Q: What does vdW-DF-cx give for Rb2La2SSe3 (P3m1)?
A: The formation energy is -1.98 eV/atom.

Task: estimate the r²SCAN+U result for Mg2FeAl3O8 (Imm2).
Answer: formation energy -2.99 eV/atom

Task: estimate the r2SCAN result for RbSO4F (P-1).
Answer: E_above_hull 287 meV per atom, crystal binding energy relative to isolated atoms 3.69 eV/atom and calculated density 3.08 g/cm3

Task: estimate the r²SCAN+DMFT at 600 K with a fixed double counting, paramagnetic, with an assumed rate for phonons result for Sc3Fe (Cmcm) (double counting: fixed, bands: r2scan, kelvin: 600) (remark: with mostly assumed scattering).
Answer: DMFT resistivity at 600 K 113 micro-ohm cm and DMFT Seebeck coefficient at 600 K 1 μV/K

Q: What does r²SCAN+rVV10 give for TaSe (R-3m)?
A: The ωp is 1.71 eV, the RMS Fermi velocity is 2.50 ×10⁵ m/s, the product of electrical resistivity ρ and carrier mean free path λ is 46.1 ×10⁻¹⁶ Ω m², the minimum plasma energy ħω_p is 0.64 eV, the largest intraband plasma frequency is 2.05 eV and the electrical resistivity times electron mean free path (ρ·λ) for transport along the best axis is 32.7 ×10⁻¹⁶ Ω m².

Q: What does r²SCAN+rVV10 give for Cs2RbBi2 (C2/c)?
A: The formation energy is -0.50 eV/atom.

Q: What does r2SCAN give for Ag2Ga2SeS3 (C2)?
A: The selenium electric field gradient (Vzz) is -18.7 ×10²¹ V/m² and the Se-site field-gradient asymmetry parameter is 0.82.

Task: estimate the r2SCAN result for CaMg3Zn4 (Pmma).
Answer: energy width ΔE of the hyperbolic window 0.00 eV and average interband ε₂ between 800 and 2500 nm 57